Calculated properties

Calculations on AlInBAs3 (P3m1) with r2SCAN meta-GGA (remark: without LO-TO splitting) yield a highest optical phonon frequency at Γ of 624 cm^-1.

With SevenNet-l3i5 (machine-learned potential), we obtain for CoCu (Pmma) (remark: without LO-TO splitting) a highest optical phonon frequency at Γ of 283 cm^-1.

With r2SCAN meta-GGA, we obtain for Sc2Ba3O6 (I4/mmm) (remark: without LO-TO splitting) a highest optical phonon frequency at Γ of 637 cm^-1.

With r2SCAN meta-GGA, we obtain for YS2 (yttrium disulfide) (C2/m) (remark: without LO-TO splitting) a highest optical phonon frequency at Γ of 517 cm^-1.

With rVV10, we obtain for ordered WSe0.25Te1.75 (Cm) (+1.6% uniaxial strain along [001]) (remark: without LO-TO splitting) a highest optical phonon frequency at Γ of 244 cm^-1.

With HSE06 hybrid DFT, we obtain for Ta4AlGe (I422) (remark: without LO-TO splitting) a highest optical phonon frequency at Γ of 429 cm^-1.

With PET-OMAD-S (machine-learned potential), we obtain for In7P6Sb (Cm) (remark: without LO-TO splitting) a highest optical phonon frequency at Γ of 330 cm^-1.

With r2SCAN meta-GGA, we obtain for Ti2Sc2O5Se2 (I4/mmm) (remark: without LO-TO splitting) a highest optical phonon frequency at Γ of 886 cm^-1.

Calculations on Zn2SiTe4 (I-4) with HSEsol (remark: without LO-TO splitting) yield a highest optical phonon frequency at Γ of 386 cm^-1.

With r2SCAN meta-GGA, we obtain for ordered Al0.2Ga0.8P0.8Sb0.2 (R3m) (remark: without LO-TO splitting) a highest optical phonon frequency at Γ of 417 cm^-1.

Calculations on ZnFeP2O8 (P21/m) with r2SCAN+U (remark: without LO-TO splitting) yield a highest optical phonon frequency at Γ of 1071 cm^-1.

With DFT (PBEsol), we obtain for AgInSTe (I212121) (remark: without LO-TO splitting) a highest optical phonon frequency at Γ of 282 cm^-1.

Calculations on Al3CuTi2 (R-3m) (+0.75% biaxial strain in the (11-20) plane) with DFT (PBEsol) (remark: without LO-TO splitting) yield a highest optical phonon frequency at Γ of 536 cm^-1.

With r2SCAN+rVV10, we obtain for Ga2TeSeS (Cc) (remark: without LO-TO splitting) a highest optical phonon frequency at Γ of 383 cm^-1.

Calculations on Zr2Ni2AlSb (I-42d) with PET-OMat-S (machine-learned potential) (remark: without LO-TO splitting) yield a highest optical phonon frequency at Γ of 310 cm^-1.

Calculations on In4BSb5 (Imm2) (+1% biaxial strain in the (001) plane, other dimensions held) with r2SCAN meta-GGA (remark: without LO-TO splitting) yield a highest optical phonon frequency at Γ of 515 cm^-1.